With r2SCAN+U+rVV10, we obtain for Mn3LiBr8 (R-3m) an energy above the hull (EAH) of 23 meV per atom, a D(EF) of 0.73 per eV per atom, a bare Sommerfeld coefficient of 20.8 mJ/(mol K²) and a ρ of 4.35 g cm⁻³.
Calculations on Au4LaBa3 (Pm) with r2SCAN yield an energy above the hull (EAH) of 30 meV per atom, an atomisation energy per atom of 3.75 eV atom⁻¹, a D(EF) of 0.72 per eV per atom, a bare Sommerfeld coefficient of 13.60 mJ/(mol K²), a ρ of 8.76 g cm⁻³ and a formation energy E_f calculated with spin–orbit coupling (SOC) of -0.788 eV atom⁻¹.